{"formula": "zircon-type ZrSiO4", "case": "migration of the Cu interstitial, 1+ charge state", "xc": "RPA+ on HSE06's orbitals", "remark": "this method missed its lab check", "activation energy for migration along [0 0 1] [eV]": 0.05}
{"formula": "MgNiPtO4", "sg": "Imma", "xc": "r²SCAN+U", "Ni-projected spin moment magnitude from a calculation with spin-orbit coupling [μ_B]": 1.69}
{"formula": "ordered Mg0.5Cd0.25Zn0.25S", "sg": "Pmn2_1", "xc": "HSE06", "V/N [A^3/atom]": 22.6}
{"formula": "ordered Hg0.5Cd0.5Te", "sg": "Cm", "xc": "r²SCAN+rVV10", "energy above the hull (EAH) [meV per atom]": 5, "cohesion energy [eV per atom]": 2.10, "density ρ [g/cm³]": 6.80, "formation energy with SOC [eV per atom]": -0.339}
{"formula": "MgCd2S3", "sg": "Imm2", "case": "vanadium at the Mg position", "xc": "HSE06", "ε(0/1+) − Ev [eV]": 1.94, "Ec − ε(0/1+) [eV]": 0.84}
{"formula": "Zn2MnF6", "sg": "R3", "xc": "r²SCAN+U", "E(VB) − E(VB−1) in the spin channel of the valence-band maximum [eV]": 0.00, "energy offset to the valence-band maximum of the other spin channel [eV]": 1.96}
{"formula": "ordered Ag3In0.2Al0.8", "sg": "P4/mmm", "xc": "r²SCAN", "absorption cross section per unit volume of a small sphere in water from 400 to 700 nm [μm²/μm³]": 23, "absorption cross section per unit volume of a small sphere in water from 700 to 1350 nm [μm²/μm³]": 2.4}
{"formula": "inverse spinel Mg2SnO4", "sg": "Imma", "case": "interstitial O", "xc": "r²SCAN with HSE06 band edges", "remark": "further charges may be stable", "ε(0/1+) − Ev [eV]": 1.51, "Ec − ε(0/1+) [eV]": 2.97, "ε(1-/0) − Ev [eV]": 3.80, "Ec − ε(1-/0) [eV]": 0.68, "ε(2-/1-) − Ev [eV]": 3.95, "Ec − ε(2-/1-) [eV]": 0.53}